Calculated properties

Q: What does r2SCAN+D4 give for ZrNBr (space group Pmmn)?
A: The min ω_opt(Γ) is 51 cm⁻¹ and the wavenumber of the highest vibrational mode at the Brillouin zone center with TO–LO splitting is 703 cm⁻¹.

Task: estimate the r2SCAN+rVV10 result for Cl4 I1 K1 (space group I4/mcm).
Answer: min ω_opt(Γ) 51 cm⁻¹ and wavenumber of the highest vibrational mode at the Brillouin zone center with TO–LO splitting 313 cm⁻¹

Q: What does r2SCAN+rVV10 give for SrMg2As2 (space group P-3m1)?
A: The min ω_opt(Γ) is 111 cm⁻¹ and the wavenumber of the highest vibrational mode at the Brillouin zone center with TO–LO splitting is 304 cm⁻¹.

Q: What does r2SCAN+rVV10 give for B5 K3 O10 Sr1 (space group P-1)?
A: The min ω_opt(Γ) is 44 cm⁻¹ and the wavenumber of the highest vibrational mode at the Brillouin zone center with TO–LO splitting is 1508 cm⁻¹.

Q: What does r2SCAN+rVV10 give for AsTeI (space group C2/m)?
A: The min ω_opt(Γ) is 40 cm⁻¹, the wavenumber of the highest vibrational mode at the Brillouin zone center with TO–LO splitting is 218 cm⁻¹ and the mean infrared-active phonon frequency is 42 cm⁻¹.

Task: estimate the r2SCAN+rVV10 result for BiOI (space group Pnma).
Answer: min ω_opt(Γ) 30 cm⁻¹ and wavenumber of the highest vibrational mode at the Brillouin zone center with TO–LO splitting 550 cm⁻¹

Q: What does r2SCAN+rVV10 give for Au3TaTe4 (space group P-43m)?
A: The min ω_opt(Γ) is 33 cm⁻¹ and the maximum vibrational wavenumber is 192 cm⁻¹.

Task: estimate the r2SCAN+rVV10 result for C1 K1 N1 Se1 (space group Pbcm).
Answer: min ω_opt(Γ) 48 cm⁻¹ and wavenumber of the highest vibrational mode at the Brillouin zone center with TO–LO splitting 2082 cm⁻¹

Task: estimate the r2SCAN+rVV10 result for Cs1 La1 S2 (space group R-3m).
Answer: min ω_opt(Γ) 58 cm⁻¹, wavenumber of the highest vibrational mode at the Brillouin zone center with TO–LO splitting 279 cm⁻¹, lowest IR-active phonon frequency 102 cm⁻¹ and birefringence in the static limit 0.78

Q: What does r2SCAN+rVV10 give for Lu1 N6 Sc1 W2 (space group R3)?
A: The min ω_opt(Γ) is 122 cm⁻¹ and the wavenumber of the highest vibrational mode at the Brillouin zone center with TO–LO splitting is 973 cm⁻¹.

Q: What does r2SCAN+rVV10 give for Cl2 Cs1 I3 (space group Amm2)?
A: The min ω_opt(Γ) is 27 cm⁻¹ and the wavenumber of the highest vibrational mode at the Brillouin zone center with TO–LO splitting is 265 cm⁻¹.

Task: estimate the r2SCAN+rVV10 result for Bi1 S2 Sb1 Te1 (space group Pnma).
Answer: min ω_opt(Γ) 14 cm⁻¹, wavenumber of the highest vibrational mode at the Brillouin zone center with TO–LO splitting 318 cm⁻¹ and mean infrared-active phonon frequency 45 cm⁻¹

Q: What does r2SCAN+rVV10 give for Br3 I1 Zn1 (space group Fddd)?
A: The min ω_opt(Γ) is 4 cm⁻¹ and the wavenumber of the highest vibrational mode at the Brillouin zone center with TO–LO splitting is 238 cm⁻¹.

Task: estimate the r2SCAN+rVV10 result for Al1 Na3 O8 P2 (space group P-4c2).
Answer: min ω_opt(Γ) 69 cm⁻¹ and wavenumber of the highest vibrational mode at the Brillouin zone center with TO–LO splitting 1197 cm⁻¹

Q: What does r2SCAN+rVV10 give for double perovskite Cs2NaLaCl6?
A: The min ω_opt(Γ) is -31 cm⁻¹ and the wavenumber of the highest vibrational mode at the Brillouin zone center with TO–LO splitting is 295 cm⁻¹.

Q: What does r2SCAN+rVV10 give for Br5 Cl3 Ta1 Tl1 (space group P1)?
A: The min ω_opt(Γ) is 21 cm⁻¹ and the wavenumber of the highest vibrational mode at the Brillouin zone center with TO–LO splitting is 367 cm⁻¹.